Ba6N2Se3 (R-3c, rhombohedral), temperature: 600, bands: hse06, carriers: holes, doping: 19
functional: AMSET without the carriers' screening of phonons (r2SCAN's bands fitted to HSE06's, with spin-orbit coupling)
hole mobility at 600 K (AMSET): 1 cm²/(V s)
AMSET hole mobility along the second-best axis at 600 K: 0.0 cm²/(V s)
POP share of the total hole scattering rate at 600 K (pure crystal): 96 %
intrinsic hole–polar-phonon scattering rate at 600 K: 839.0 per ps
μh (p = 10¹⁹ cm⁻³, 600 K, AMSET): 1 cm²/(V s)
p-type conductivity at p = 10¹⁹ cm⁻³ and 600 K (AMSET): 1 S/cm

Np3CaCs4O12 (Im-3m, cubic)
functional: HSE06
theoretical energy band gap: 3.27 eV

Pd2BaO4 (P21/m, monoclinic)
functional: r2SCAN
theoretical Eg (direct): 0.876 eV

CdPbF6 (R-3, rhombohedral)
functional: r2SCAN
electron effective mass m*: 0.64 m₀